First-principles data

Q: What does r²SCAN give for the (0001) Zr₄SbAsP₂ surface (P6̄m2) (terminated by Sb over Zr)?
A: The WF is 5.27 eV.

Q: What does derived from r2SCAN and from the RPA on the volume (on r2SCAN's orbitals) give for SrAg₃Sb₂ (C2/m)?
A: The RPA-induced shrinkage is 3.1 %.

Task: estimate the r2SCAN+U result for Li₆Fe₅O₁₂ (C2).
Answer: opposite-spin valence band edge below the VBM 0.38 eV and opposite-spin CBM relative to the overall CBM 1.06 eV

Q: What does rev-vdW-DF2 give for V(K) (q = 0) in K₂MgCoH₆ (P3̄) (30-atom simulation cell, with respect to the elemental phases) (remark: doubtful: it includes the strain energy of another functional's geometry)?
A: The formation enthalpy is 0.65 eV.

Q: What does r²SCAN give for Hf₂MoPd (P4/mmm)?
A: The enthalpy of formation is -0.46 eV per atom.

Q: What does r²SCAN give for MgHfIrAl (F4̄3m)?
A: The Kurtz–Perry effective second-harmonic generation coefficient d_KP is 14.3 pm/V, the largest nonlinear optical coefficient d with fundamental and second harmonic polarised in the same direction is 19.6 pm/V, the refractive index is 4.051 and the Miller's delta is 0.004 pm/V.

Q: What does r²SCAN give for YScO₃ (Ibca) (T = 600 K)?
A: The median mean free path (MFP) of heat-conducting phonons is 25 nm, the κ-weighted median phonon speed is 3.7 km s⁻¹ and the median τ of heat-carrying phonons is 5.8 ps.

Task: estimate the MACE-MPA-0 (machine-learned potential) result for CaYSeS (R3m) (+3.6% shear strain between [0001] and [1-100]).
Answer: E(ε) − E(0) 5.549 meV per atom and shear stress 2.125 GPa

Task: estimate the PBE+D3 result for hübnerite (MnWO₄) (remark: D3 may have made this false; without LO-TO splitting).
Answer: top zone-centre optical mode 787 cm-1
In the lab, it shows a highest zone-centre phonon of 885 cm⁻¹ (wolframite, highest Raman-active mode (Ag); infrared modes not listed, Raman spectroscopy).

Q: What does r2SCAN+rVV10 give for Sr3SnAs4 (Pnma)?
A: The electric field gradient V_zz at Sn is 4.55 ×10²¹ V/m² and the (V_xx − V_yy)/V_zz at the Sn site is 0.82.

Task: estimate the r²SCAN result for ZrMoGa₃ (C2/m).
Answer: volume per atom 16.5 A^3/atom

Task: estimate the r²SCAN result for HfMn₆Ga₂Sn₄ (P6/mmm).
Answer: net spin moment 1.57 μB per atom

Task: estimate the r²SCAN result for Ti₂Zn₂In (P4/m).
Answer: bulk modulus K 100 GPa

Task: estimate the HSE03+SOC result for Ta9Sn2Pb (C2/m) (-3.6% biaxial strain in the (100) plane).
Answer: density of electronic states g(E) within roughly 0.4 eV on either side of the Fermi level 0.783 states/eV per atom, E(ε) − E(0) 30.65 meV per atom and mean in-plane normal stress in the tension-positive convention -4.555 GPa

Task: estimate the r²SCAN result for the (100) SrEr₂O₄ surface (Pnma) (terminated by half a plane of Sr over O).
Answer: specific surface energy 1.24 J/m²

Task: estimate the r²SCAN result for SrPt₂Sb₂ (P4/nmm).
Answer: interband imaginary permittivity ε″ at 0.5 eV 64, interband imaginary permittivity ε″ at 0.75 eV 36, interband imaginary permittivity ε″ at 1 eV 24, interband imaginary permittivity ε″ at 1.25 eV 23, interband imaginary permittivity ε″ at 1.5 eV 19 and interband imaginary permittivity ε″ at 2 eV 12

Task: estimate the r²SCAN result for Sc3ZnO (Cmcm).
Answer: T_c (μ* = 0.10) 0.00 K and T_c (μ* = 0.16) 0.00 K

Task: estimate the HSE result for Mg(Cu) in AgCuHgSiS₄ (I4̄).
Answer: trap level E_t − E_v (+/0) 1.45 eV and trap depth E_c − E_t (+/0) 0.01 eV

Q: What does MACE-MPA-0 (machine-learned potential) give for Pb3STe2 (P3m1)?
A: The elastic stiffness constant C11 is 25.50 GPa, the elastic stiffness constant C12 is 36.73 GPa, the elastic stiffness constant C13 is 9.97 GPa, the elastic stiffness constant C33 is 46.05 GPa and the elastic stiffness constant C44 is 6.84 GPa.

Task: estimate the r²SCAN result for YScAl2N4 (C2/m) (remark: without LO-TO splitting).
Answer: top zone-centre optical mode 688 cm-1

Task: estimate the DFT-LDA result for NbVSe5 (C2) (remark: doubtful: it includes the strain energy of another functional's geometry).
Answer: alloy formation enthalpy from the C2/c parent compounds Nb₂Se₅ and V₂Se₅ 0.615 meV per atom

Q: What does PET-OMat-S (machine-learned potential) give for Zr3W2 (I4/mmm)?
A: The enthalpy of formation is 0.19 eV per atom.

Task: estimate the r2SCAN+U result for NaNiAsO₄ (R3̄).
Answer: highest lattice vibrational frequency 959 cm-1, highest Γ-point LO phonon wavenumber 956 cm-1, phonon band center 361 cm-1, Debye characteristic temperature from the first moment of the phonon spectrum 693 K, largest phonon band gap 243 cm-1 and vibrational zero-point energy 67.2 meV per atom

Q: What does r2SCAN+rVV10 give for Sr₂TiSiO₆ (P2₁/c)?
A: The net spin moment is 0.00 μB per atom.